Computed values

Crystal  Symmetry  Functional  Result
KTlAl2Se4  I422  r²SCAN+rVV10  conventional cell volume 409.8 Å³; number of atoms in the cell 16
Y2ScAg3  P4/mmm  DFT-PBEsol  conventional cell volume (Z = 1) 130.4 Å³
chalcopyrite-type CuPN2  -  DFT-r2SCAN  conventional cell volume 153.0 Å³; number of formula units Z 4; volume per atom 9.565 Å³
Mn2Fe3  C2/m  PET-OMat-S (machine-learned potential)  conventional cell volume 112.3 Å³; number of formula units Z 2; volume per atom 11.23 Å³
MnP-type NiSi  Pnma  PET-OMat-S (machine-learned potential)  conventional cell volume (8 atoms) 96.93 Å³; volume per atom 12.12 Å³
Y2Ga  I4/mmm  DFT (LDA)  conventional cell volume (Z = 2) 146.7 Å³
Nd2Ni7P4  Pmn21  DFT-PBE  conventional cell volume 361.7 Å³; number of formula units Z 2
Sc4Sb3Se  Pmm2  mBEEF  conventional cell volume (Z = 1) 197.9 Å³